DFT results

crystal, symmetry, functional, magnetic moment [μB/atom]
Br1 Ir1 S1, "C2/m, no. 12", r2SCAN+rVV10, 0.0
Cr2 O6 V1, "P4_2/mnm, no. 136", r2SCAN meta-GGA, 0.6
As3 Ca1, "P-1, no. 2", r2SCAN meta-GGA, 0.0
Br4 Cu1 Ga1, "P-42c, no. 112", HSE06+D3, 0.0
KCl3, Pnnm, r2SCAN meta-GGA, 0.0
Nb1 Rh1 Si1, "Pnma, no. 62", DFT (PBEsol), 0.0
I1 Na1 O2 Tl4, "C2/c, no. 15", r2SCAN+rVV10, 0.0
CoMnO3(OH), Pm, r2SCAN meta-GGA, 0.0
Al1 Li1 Na1, "Imma, no. 74", r2SCAN meta-GGA, 0.0
LiBa2AsTe, P63/mmc, r2SCAN+rVV10, 0.0
Ca1 N1 Sr1, "P3m1, no. 156", optB86b-vdW, 0.0
K2 Mg1 Se4 Sn1, "I-42m, no. 121", r2SCAN+rVV10, 0.0
F6 Hg2 Sr1, "Immm, no. 71", r2SCAN+rVV10, 0.0
Ag2CdSnSe4, Pmn21, r2SCAN+rVV10, 0.0
Li2 O4 W1, "Fddd, no. 70", DFT (PBE), 0.0
KNaC2, P63/mmc, r2SCAN meta-GGA, 0.0
Br1 Sc1 Se1, "P3m1, no. 156", r2SCAN+rVV10, 0.0
Li2 Ni3 O8 Ru1, "P-1, no. 2", r2SCAN+U, 0.0
cubic vacancy-ordered double perovskite Rb2TeI6, -, DFT (PBE), 0.0
Cs2LuIO6, Fm-3m, r2SCAN+rVV10, 0.0
Co3 Sc1, "Pm-3m, no. 221", DFT (PBE), 0.9
Ga1 Mn7, "Im-3m, no. 229", r2SCAN meta-GGA, 0.5
Ir2 K1 Te2, "I4/mmm, no. 139", r2SCAN+rVV10, 0.0
Ba2NiO3, Immm, r2SCAN meta-GGA, 0.0
Cs2FeAuF6, P4/mmm, r2SCAN+U, 0.0
Be4 K3 O18 P5, "P2_12_12, no. 18", r2SCAN+rVV10, 0.0
Fe1 Ge2 Mn6, "P4_2/mnm, no. 136", r2SCAN meta-GGA, 0.0
Cl3 Cs1 La1, "Pm-3m, no. 221", r2SCAN meta-GGA, 0.1
B2 Mg2 Mn1 Rh5, "P4/mbm, no. 127", r2SCAN meta-GGA, 0.0
Ag1 Cs2 Li1 Po2, "P-4m2, no. 115", r2SCAN+rVV10, 0.0
CaCuP, P63/mmc, DFT (PBE), 0.0
Be1 Ir1 Rh1 Si1, "F-43m, no. 216", DFT (PBEsol), 0.0